Simulation summary

formula & space group & case & functional & result \\
\hline
FrGa(SeO4)2 & C2/m & - & r2SCAN & electron mass (along b) 0.39 m_e; electron mass (at 14° from a) 0.59 m_e; electron mass (at 14° from the normal to the ab plane) 0.78 m_e \\
AgCuSn & I4mm & - & LDA & density of states within about 0.2 eV of the Fermi level 0.259 states/eV per atom \\
monoclinic FeOP & P2₁/c, no. 14 & - & r2SCAN & lowest optical phonon at the zone centre (negative if imaginary) 144.2 cm⁻¹ \\
tetragonal GeNi₂SiTi & I4mm, no. 107 & superlattice period 1 + 1 & MACE-MPA-0 (machine-learned potential) & bulk modulus 171 GPa \\
cubic antiperovskite BrK₃O & - & - & r²SCAN+rVV10 & nearest neighbours (K–O) 2.57 Å; nearest neighbours (K–Br) 3.64 Å \\
monoclinic AgBaCa & P2₁/c, no. 14 & - & PBEsol & computed band gap 0.00 eV \\
tetragonal silicon diselenide & I4̄2d, no. 122 & As_Si & HSE06 & transition level above valence band (+1/0) 1.39 eV; transition level below conduction band (+1/0) 1.89 eV; transition level above valence band (0/-1) 1.66 eV; transition level below conduction band (0/-1) 1.61 eV \\
tetragonal Fe₃Rh₂ & I4/mmm, no. 139 & - & r2SCAN & interband ε2 (3 eV) 21; interband ε2 (5 eV) 7.0 \\
triclinic C₆H₈Al₂O₄ & P1̄, no. 2 & - & evGW@r²SCAN & computed smallest direct gap 6.296 eV \\
monoclinic Na₇O₂₄P₇Y₂ & P2/c, no. 13 & - & r²SCAN shifted to the HSE06 gap & refractive index at long wavelengths 1.56; electronic permittivity 2.42; refractive index at 589 nm 1.57; birefringence at long wavelengths 0.015; birefringence at 589 nm 0.016; Abbe number 74 \\
hexagonal CuHoIn & P6̄2m, no. 189 & - & r2SCAN & volume 20.5 Å³/atom \\
marcasite-type osmium diphosphide & - & - & r2SCAN & electron mass (along a) 0.52 m_e; electron mass (along c) 0.95 m_e; electron mass (along b) 0.96 m_e \\